First-principles data

compound	space group	method	formation energy [eV per atom]	lab value
Li3GeBO5	P21	GGA-PBE	-2.1	-
Ba3MnO4	Immm	r2SCAN+U	-2.5	-
PmAu4Zn	F-43m	r²SCAN	-0.4	-
zircon-type lutetium vanadate	-	r2SCAN+rVV10	-3.3	-
CrS	Fm-3m	r²SCAN	-0.9	CrS (phase not stated): formation enthalpy -37.2 kcal/mol (298 K)
Lu2MnCrO7	P41	r2SCAN+U	-2.9	-
Sb2TeCl	R-3m	r2SCAN+rVV10	-0.4	-
Ac3ScTe6	R-3c	r2SCAN+D4	-1.7	-
CeMg8Ni	Immm	r²SCAN	0.0	-
LaNiNH	P42/mmc	r²SCAN	-0.8	-
inverse spinel cadmium indium oxide	Imma	r²SCAN	-1.6	-
CsKMnGa4O9	Cm	r2SCAN+U	-2.1	-
TcBe2	P-62m	r²SCAN	-0.3	-
LiLaSi	P4/nmm	rev-vdW-DF2	-0.5	-
RbKMg2F6	Fm-3m	r²SCAN	-3.6	-
Na2TlAgBr4	P4/mmm	optB86b-vdW	-1.0	-